First-principles data

We ran PET-OMAD-S+D3(BJ) (machine-learned potential) on B2 AgCl and found that its unit cell volume is 35.38 Å³ and its number of atoms in the cell is 2.

We ran r2SCAN on CaCdGe (P-62m) and found that its unit cell volume (9 atoms) is 207.4 Å³ and its volume per atom is 23.04 Å³.

We ran r2SCAN on Mg16Cr7N24Te (Pm) and found that its unit cell volume is 574.1 Å³, its number of formula units Z is 1 and its volume per atom is 11.96 Å³.

When Ta (Im-3m) is calculated with PBE, the unit cell volume is 36.55 Å³ and the number of atoms in the cell is 2.

We ran r²SCAN-L on Cu3Ni (I4/mmm) and found that its unit cell volume is 91.35 Å³ and its number of atoms in the cell is 8.

When NaLa2TaSO5 (Pc) is calculated with r2SCAN, the unit cell volume (Z = 2) is 332.3 Å³.

We ran r2SCAN on chalcopyrite CuBTe2 and found that its unit cell volume is 346.2 Å³ and its number of formula units Z is 4.

We ran r2SCAN on NaSr2IO6 (P21/c) and found that its unit cell volume (20 atoms) is 272.0 Å³.